First-principles data

- C16H10AgClN2O4 [Pc]: r²SCAN+rVV10 shifted to the HSE06 gap refractive index at long wavelengths 1.94, electronic permittivity 3.78, refractive index at 589 nm 2.05, birefringence at long wavelengths 0.289, birefringence at 589 nm 0.367, Abbe number 9.4
- MoTaC [P4/nmm]: PBEsol+SOC highest phonon energy 86 meV
- Ba2MgAl [Imm2]: r2SCAN magnetisation 0.008 T, spin polarisation at Fermi level 16 %
- cubic Cu3N, +3% [111] uniaxial strain: MACE-MPA-0 (machine-learned potential) lowest optical phonon at the zone centre (negative if imaginary) 78.28 cm⁻¹
- CuIrLaSi2 [I-4m2]: r2SCAN states at the Fermi level per eV per atom of its element (La 5d) 0.62, states at the Fermi level per eV per atom of its element (La 4f) 0.085, states at the Fermi level per eV per atom of its element (Ir 5d) 0.59, states at the Fermi level per eV per atom of its element (Cu 3d) 0.16, states at the Fermi level per eV per atom of its element (Si 3p) 0.31
- LiNbO3-type SnZnO3 [R3c], temperature: 300, bands: hse06, carriers: electrons, doping: 19: strained cells' stresses (r²SCAN) longitudinal modulus, as AMSET was given it 307 GPa
- Si2Te3S [Cm]: optPBE-vdW volume 34.7 Å³ per atom
- BiDyNa2Se4 [P2/m]: r²SCAN+rVV10 (remark: 4f levels left out) energy above hull 4 meV/atom, density 5.91 g/cm³, formation energy with spin-orbit coupling -1.387 eV/atom
- Al4CuMg [Cmcm]: r2SCAN volume 16.7 Å³ per atom
- TiZr3Pb4O12 [Cm], holes: HSE06+SOC highest power factor over relaxation time (300 K) 12 ×10¹⁰ W/(m K² s), highest power factor over relaxation time (600 K) 37 ×10¹⁰ W/(m K² s), highest power factor over relaxation time (900 K) 57 ×10¹⁰ W/(m K² s)
- 2H-AlAgO2: r2SCAN elastic constant (C11) 317 GPa, elastic constant (C12) 91.1 GPa, elastic constant (C13) 67.2 GPa, elastic constant (C33) 509 GPa, elastic constant (C44) 17.4 GPa
- SrCaTe2 [P4/mmm], at 300 K: r²SCAN+rVV10 lattice thermal conductivity within one 100 nm grain (a) 4.9 W/(m K), lattice thermal conductivity within one 100 nm grain (b) 4.9 W/(m K), lattice thermal conductivity within one 100 nm grain (c) 4.6 W/(m K)
- ZnSb2Te4 [P-3m1], start: r²SCAN: G0W0 from r²SCAN least direct gap by G0W0 from r2SCAN 0.69 eV, excess of the least direct gap over the band gap by G0W0 from r2SCAN 0.00 eV
- Ga2InN3 [Cmc2_1], temperature: 300: r²SCAN+rVV10 lattice thermal conductivity along c at 300 K by the Boltzmann equation in r2SCAN 71.25 W/(m K), rise in the lattice thermal conductivity in r2SCAN with dispersion forces at 300 K with one isotope of each element 5.9 %
- AuAlTe2 [I-42d]: HSE06 lowest optical phonon at the zone centre (negative if imaginary) 24.10 cm⁻¹
- InPbNa2Cl5 [Cmc2_1]: r²SCAN+rVV10 nearest neighbours (Na–Cl) 2.67 Å, nearest neighbours (Pb–Cl) 2.82 Å, nearest neighbours (In–Cl) 2.86 Å